Computed values

Within PET-OMat-S (machine-learned potential), ZrNbSiGe (space group Pmmm) is found to have a unit-cell volume (4 atoms) of 70.71 Å³.
ScMg2Zr4 (space group Cmmm) was studied in r2SCAN, where its unit-cell volume equals 333.3 Å³, its number of formula units Z equals 2 and its volume per atom equals 23.81 Å³.
Within r2SCAN, Ag15AuIn4 (space group P4/mmm) is found to have a unit-cell volume of 363.0 Å³ and a number of atoms in the cell of 20.
lithium vanadyl silicate (Li2VSiO5) (space group P4/nmm) was studied in r2SCAN+U, where its unit-cell volume equals 179.1 Å³, its number of atoms in the cell equals 18 and its volume per atom equals 9.950 Å³.
Within MACE-MPA-0 (machine-learned potential), B3AlN2P2 (space group P3m1) is found to have a unit-cell volume of 79.25 Å³ and a number of atoms in the cell of 8.
Nb3Cu2AuZn6 (space group Cmmm) was studied in optB88-vdW, where its unit-cell volume (24 atoms) equals 356.2 Å³.
Si (space group Pm-3m) was studied in r2SCAN, where its unit-cell volume (1 atom) equals 16.04 Å³ and its volume per atom equals 16.04 Å³.
Within r2SCAN+rVV10, Cd2TcI8 (space group C2/m) is found to have a unit-cell volume of 856.5 Å³ and a number of formula units Z of 2.
Within r2SCAN, Ba2YBiO6 (space group R-3) is found to have a unit-cell volume (hexagonal axes) of 476.1 Å³, a number of atoms in the cell of 30 and a volume per atom of 15.87 Å³.
Within MACE-MPA-0 (machine-learned potential), MgZn4S5 (space group I-4) is found to have a unit-cell volume of 415.4 Å³, a number of atoms in the cell of 20 and a volume per atom of 20.77 Å³.
Within r2SCAN, Zr5NbC5 (space group C2/m) is found to have a unit-cell volume of 304.3 Å³, a number of atoms in the cell of 22 and a volume per atom of 13.83 Å³.
Within PET-OMAD-S (machine-learned potential), Pt3Cu (space group P4/mmm) is found to have a unit-cell volume (4 atoms) of 56.49 Å³.
Within r2SCAN+rVV10, CsInF3 (space group Fm-3m) is found to have a unit-cell volume (40 atoms) of 808.4 Å³ and a volume per atom of 20.21 Å³.
Within PBEsol, CaGa5 (space group F-43m) is found to have a unit-cell volume of 471.2 Å³ and a number of atoms in the cell of 24.
Within r2SCAN, hexagonal vanadium diboride is found to have a unit-cell volume of 23.28 Å³ and a number of formula units Z of 1.
Within r2SCAN, Ag3Zn3Pb2 (space group Pmm2) is found to have a unit-cell volume (Z = 1) of 160.9 Å³ and a volume per atom of 20.12 Å³.
Within r2SCANh, Sr2YBiO6 (space group Pn-3) is found to have a unit-cell volume (40 atoms) of 595.2 Å³.
zinc-blende AlAs (space group F-43m) was studied in PBEsol (remark: doubtful), where its unit-cell volume (8 atoms) equals 182.7 Å³.
Sn5HgSe6 (space group C2/m) was studied in MACE-MPA-0 (machine-learned potential), where its unit-cell volume (Z = 2) equals 647.6 Å³.
Within HSE06, MoRu5Si4 (space group P4/mmm) is found to have a unit-cell volume (Z = 1) of 125.9 Å³ and a volume per atom of 12.59 Å³.
La3ZrSb5 (space group P63/mcm) was studied in r2SCAN+rVV10, where its unit-cell volume (18 atoms) equals 512.1 Å³.
MgTaO3 (space group Pnma) was studied in r2SCAN, where its unit-cell volume equals 880.8 Å³ and its number of atoms in the cell equals 80.
Within PET-MAD-S 1.6 (machine-learned potential), germanium dioxide (GeO2) (space group C2/m) is found to have a unit-cell volume of 175.9 Å³ and a number of formula units Z of 6.
Mn2Fe7 (space group P-3m1) was studied in r2SCAN, where its unit-cell volume (9 atoms) equals 112.6 Å³ and its volume per atom equals 12.51 Å³.
Ti3Sn (space group Pm-3m) was studied in vdW-DF3-opt1, where its unit-cell volume (Z = 1) equals 69.72 Å³.
Within AM05+U, CdZnS2 (space group R3m) is found to have a unit-cell volume (hexagonal axes) of 520.3 Å³, a number of formula units Z of 6 and a volume per atom of 21.68 Å³.
Within PBE, KP2 (space group Fd-3m) is found to have a unit-cell volume (24 atoms) of 490.8 Å³ and a volume per atom of 20.45 Å³.
Within r2SCAN+rVV10, Li2TlLaBr6 (space group R3) is found to have a unit-cell volume (hexagonal axes, 30 atoms) of 878.4 Å³.
Within PBEsol, Mg3ZnS4 (space group P-6m2) is found to have a unit-cell volume of 163.1 Å³ and a number of atoms in the cell of 8.
Within HSE06+D3(BJ), Ge3S4Te2 (space group C2/m) is found to have a unit-cell volume (Z = 2) of 407.1 Å³ and a volume per atom of 22.62 Å³.
Within r2SCAN+D3(BJ)-ATM+SOC, PtPd3 (space group Cmmm) is found to have a unit-cell volume of 118.9 Å³ and a number of formula units Z of 2.
MgHf3N4 (space group Pm-3m) was studied in MACE-MPA-0 (machine-learned potential), where its unit-cell volume (8 atoms) equals 90.18 Å³.